DFT results

Within HSE06+D3, Ga2SeS in No. 160 is found to have a unit cell volume (hexagonal axes) of 267.7 Å³, a number of formula units Z of 3 and a volume per atom of 22.31 Å³.
Within rev-vdW-DF2, VTaC2 in No. 166 is found to have a unit cell volume (hexagonal axes) of 120.7 Å³, a number of atoms in the cell of 12 and a volume per atom of 10.06 Å³.
Within optB88-vdW, Pd3AlPb2I2 in No. 44 is found to have a unit-cell volume (16 atoms) of 452.7 Å³.
Zn2PI in No. 122 was studied in r²SCAN+rVV10, where its cell volume equals 403.4 Å³, its number of atoms in the cell equals 16 and its volume per atom equals 25.21 Å³.
Within DFT (PBEsol), SnSi2Ge2O9 in C2 is found to have a unit cell volume of 334.7 Å³ and a number of formula units Z of 2.
TaW2MoS8 in No. 1 was studied in PBE+D3(BJ), where its conventional cell volume equals 209.5 Å³ and its number of atoms in the cell equals 12.
Within DFT (r2SCAN), BaIr2O5 in No. 2 is found to have a cell volume V (Z = 4) of 489.9 Å³.
corundum-type indium sesquioxide in No. 167 was studied in PET-OMat-S+D3(BJ) (machine-learned potential), where its unit-cell volume (hexagonal axes, Z = 6) equals 391.3 Å³.
Within DFT (r2SCAN), BaGa4Al3 in No. 123 is found to have a unit-cell volume of 172.6 Å³ and a number of formula units Z of 1.
Within DFT (PBE), Be2Ge2AsP3 in No. 6 is found to have a unit cell volume of 148.2 Å³, a number of formula units Z of 1 and a volume per atom of 18.53 Å³.
Within DFT (PBEsol), Ca3Mg3Ag5Au in Cm is found to have a cell volume of 524.5 Å³, a number of atoms in the cell of 24 and a volume per atom of 21.86 Å³.
rhombohedral dichromium trisulfide was studied in DFT (r2SCAN), where its conventional cell volume (hexagonal axes, Z = 6) equals 516.6 Å³.
KLiHfF6 in P-31c was studied in DFT (r2SCAN), where its volume of the unit cell equals 284.6 Å³ and its number of atoms in the cell equals 18.
Within hybrid DFT (HSE06), In4GeS3 in I4/mmm is found to have a cell volume V of 353.6 Å³ and a number of atoms in the cell of 16.
Ca2N in R-3m was studied in SCAN, where its cell volume (hexagonal axes) equals 213.7 Å³ and its number of atoms in the cell equals 9.
Within DFT (PBEsol), Ti2BC in No. 38 is found to have a unit cell volume (8 atoms) of 77.03 Å³.